Computed values

compound	symmetry	method	remark	net magnetic moment [μB per formula unit]
BaNiO3-type barium titanium selenide	-	r²SCAN+rVV10	-	0.00
L12 Pd3Fe	Pm-3m	BEEF-vdW	-	4.30
Ir2CaO6	P-31m	r2SCAN	other calculations of this phase find no net moment	3.99
LiMgTaO4	Cmcm	r2SCAN	-	0.00